Simulation summary

- HgCdSe2 in Cm: PET-OMat-S+D3(BJ) (machine-learned potential) volume of the conventional unit cell 465.9 Å³, number of atoms in the cell 16
- HgGa4Sb4Te in #160: r2SCAN volume of the conventional unit cell (hexagonal axes) 900.3 Å³, number of atoms in the cell 30